Calculated properties

CHGNet 0.3.0 (machine-learned potential) run on stishovite (SiO2) (P42/mnm) finished: unit cell volume (6 atoms) = 48.23 Å³, volume per atom = 8.038 Å³